{"compound": "Pm-3m Ti3AlN(111) on Pm-3m YB6(111)", "method": "r2SCAN+rVV10", "work of separation (WoS) [J/m2]": 4.44, "minimum distance across the interface d_min [angstrom]": 2.34, "work function difference (Ti3AlN minus YB6) [eV]": 0.39}
{"compound": "trigonal PtSe2 (0001) grown on hexagonal NiSb (10-10)", "method": "r2SCAN+rVV10", "work of separation (WoS) [J/m2]": 0.36, "minimum distance across the interface d_min [angstrom]": 2.92, "work function difference (PtSe2 minus NiSb) [eV]": 0.20}
{"compound": "CuV2F12", "space_group": "P-1", "method": "HSE06", "magnitude of the largest Cu magnetic moment within atomic spheres [μB]": 0.83}
{"compound": "Ba3ZnSb2O9", "space_group": "P-3m1", "method": "r²SCAN", "electric field gradient (EFG) Vzz at zinc nuclei [×10²¹ V/m²]": -0.68, "EFG asymmetry parameter η at the Zn site": 0.00, "Zn NQCC (absolute value) [MHz]": 2.00, "highest Zn NQR frequency [MHz]": 0.601, "electric field gradient (EFG) Vzz at antimony nuclei [×10²¹ V/m²]": 5.15, "EFG asymmetry parameter η at the Sb site": 0.00}
{"compound": "Rb2AuCuSe2", "space_group": "C2/m", "system": "+1% uniaxial strain along [001]", "method": "r²SCAN", "V/N [Å³ per atom]": 34.5}
{"compound": "LaCrTaO6", "space_group": "P-31c", "method": "r2SCAN+U", "electric field gradient (EFG) Vzz at oxygen nuclei [×10²¹ V/m²]": 3.29, "EFG asymmetry parameter η at the O site": 0.20, "O NQCC (absolute value) [MHz]": 2.03, "highest O NQR frequency [MHz]": 0.605}
{"compound": "Ga27As26N", "space_group": "P1", "system": "vacant N site (Va_{N})", "method": "HSE06", "transition level (-/+) above Ev [eV]": 0.72, "transition level (-/+) below Ec [eV]": 0.34}
{"compound": "Na3NiGa2O6", "space_group": "C2/m", "method": "r2SCAN+U shifted to the HSE06 gap", "long-wavelength refractive index": 1.97, "clamped-ion dielectric permittivity ε(∞)": 3.86, "n at 589 nm": 2.08, "birefringence in the long-wavelength limit": 0.288, "birefringence at a wavelength of 589 nm": 0.406, "photon energy at which the direct absorption coefficient reaches 1 μm⁻¹ [eV]": 2.39}
{"compound": "SrSCl", "space_group": "Immm", "method": "r2SCAN+rVV10", "enthalpy of formation [eV/atom]": -2.28}
{"compound": "BeZnSn2Sb3P", "space_group": "P1", "method": "GW (G0W0 from r2SCAN)", "calculated energy gap [eV]": 0.60}
{"compound": "Ag3Au6Ga", "space_group": "P21/m", "method": "r²SCAN", "ρλ along the worst axis [×10⁻¹⁶ Ω m²]": 14.9}
{"compound": "ZrRhNiCu", "space_group": "Pmmm", "system": "+4.5% uniaxial strain along [001], other dimensions held", "method": "SG4", "calculated energy gap [eV]": 0.00}
{"compound": "alpha-Sn2P2O7", "method": "r2SCAN shifted to the HSE06 gap", "photon energy at which the direct absorption coefficient reaches 1 μm⁻¹ [eV]": 4.58, "calculated absorption threshold measured from the band-gap energy [eV]": 0.11, "photon energy at which the direct absorption coefficient reaches 10 μm⁻¹ [eV]": 4.93, "coefficient of direct absorption for 589 nm light [per μm]": 0.00, "η_max of an ideal 0.5 μm thick solar cell (direct transitions only) [%]": 0.0}
{"compound": "InPbTe2", "space_group": "P4/mmm", "method": "PBEsol", "density of states within about 0.2 eV of the Fermi energy [states/eV per atom]": 0.408}
{"compound": "MgZnSe2", "space_group": "Pmn21", "system": "(100) surface, 4.1 Å film", "method": "r²SCAN", "surface energy σ [J/m2]": 0.40}
{"compound": "Cr3W6Re2", "space_group": "C2/m", "method": "rVV10", "remark": "doubtful: it includes the strain energy of another functional's geometry", "enthalpy of formation [eV/atom]": 0.12}
{"compound": "TiOCl", "space_group": "Pmmn", "method": "r2SCAN+U+rVV10", "one-dimensional r.m.s. amplitude of vibration of titanium atoms at 298 K [angstrom]": 0.082, "one-dimensional r.m.s. amplitude of vibration of oxygen atoms at 298 K [angstrom]": 0.089, "one-dimensional r.m.s. amplitude of vibration of chlorine atoms at 298 K [angstrom]": 0.123}
{"compound": "ordered HgS0.6Te0.4", "space_group": "Imm2", "method": "PET-OMat-S (machine-learned potential)", "V/N [Å³ per atom]": 30.6}
{"compound": "low cristobalite (SiO2)", "system": "substitutional Pd impurity at the Si site (Pd_{Si}), 1 in 8", "method": "HISS", "remark": "doubtful", "calculated widest band gap in the vicinity of the Fermi level [eV]": 2.550, "measured": "undoped SiO2 (amorphous, fused silica): band gap = 8.9 eV"}
{"compound": "BaLaCuTiO6", "space_group": "Pmma", "method": "HSE06", "magnitude of the largest Cu magnetic moment within atomic spheres [μB]": 1.01}
{"compound": "Fe4Rh5Cu", "space_group": "P4/mmm", "method": "r²SCAN", "DOS(EF) [per eV per atom]": 0.38}
{"compound": "α-Li3BO3", "method": "r²SCAN", "bulk modulus B0 [GPa]": 80}
{"compound": "KGaS2", "space_group": "C2/c", "method": "r2SCAN shifted to the HSE06 gap", "photon energy at which the direct absorption coefficient reaches 1 μm⁻¹ [eV]": 3.99, "calculated absorption threshold measured from the band-gap energy [eV]": 0.16, "photon energy at which the direct absorption coefficient reaches 10 μm⁻¹ [eV]": 4.53, "coefficient of direct absorption for 589 nm light [per μm]": 0.00, "η_max of an ideal 0.5 μm thick solar cell (direct transitions only) [%]": 0.0}
{"compound": "ZrTe2I2", "space_group": "C2/m", "method": "r2SCAN+rVV10", "I NQCC (absolute value) [MHz]": 421, "highest I NQR frequency [MHz]": 112}
{"compound": "Co2MnFe", "space_group": "P4/mmm", "method": "PBEsol", "density of states within about 0.4 eV of the Fermi energy [states/eV per atom]": 0.686, "spin polarization near EF [%]": 33.65, "maximum zone-centre phonon frequency ω_max of the modelled cell [cm-1]": 327.0, "largest local magnetic moment (spin contribution) [μB]": 2.836}
{"compound": "SrMgZnF6", "space_group": "P312", "system": "-1% biaxial strain in the (0001) plane", "method": "PET-MAD-S 1.6+D3(BJ) (machine-learned potential)", "V/N [Å³ per atom]": 13.6}
{"compound": "PdCuSb4", "space_group": "P21/c", "method": "r²SCAN", "imaginary dielectric function ε2 (interband only) at 0.5 eV": 60, "imaginary dielectric function ε2 (interband only) at 0.75 eV": 44, "imaginary dielectric function ε2 (interband only) at 1 eV": 53, "imaginary dielectric function ε2 (interband only) at 1.25 eV": 49, "imaginary dielectric function ε2 (interband only) at 1.5 eV": 45, "imaginary dielectric function ε2 (interband only) at 2 eV": 31}
{"compound": "Ca2CdTeO6", "space_group": "R3", "method": "r2SCAN+D3(BJ)", "remark": "doubtful: it includes the strain energy of another functional's geometry", "enthalpy of formation [eV/atom]": -2.21}
{"compound": "Ba(SCN)Cl", "space_group": "P21/m", "method": "r2SCAN shifted to the HSE06 gap", "long-wavelength refractive index": 1.85, "clamped-ion dielectric permittivity ε(∞)": 3.43, "n at 589 nm": 1.90, "birefringence in the long-wavelength limit": 0.399, "birefringence at a wavelength of 589 nm": 0.445, "Abbe no.": 29}
{"compound": "ordered Zr0.5Ti0.5Te2", "space_group": "P2/m", "system": "substitutional Ca impurity at the Ti site (Ca_{Ti}), 1 in 4", "method": "rVV10", "density of states within about 0.4 eV of the Fermi energy [states/eV per atom]": 0.370}
{"compound": "AuCu3-type ScPd3", "method": "r²SCAN", "one-dimensional r.m.s. amplitude of vibration of scandium atoms at 0 K [angstrom]": 0.047, "one-dimensional r.m.s. amplitude of vibration of palladium atoms at 0 K [angstrom]": 0.037}
{"compound": "CsEuSiS4", "space_group": "P212121", "method": "r2SCAN+rVV10", "one-dimensional r.m.s. amplitude of vibration of cesium atoms at 298 K [angstrom]": 0.166, "one-dimensional r.m.s. amplitude of vibration of europium atoms at 298 K [angstrom]": 0.110, "one-dimensional r.m.s. amplitude of vibration of silicon atoms at 298 K [angstrom]": 0.106, "one-dimensional r.m.s. amplitude of vibration of sulfur atoms at 298 K [angstrom]": 0.120}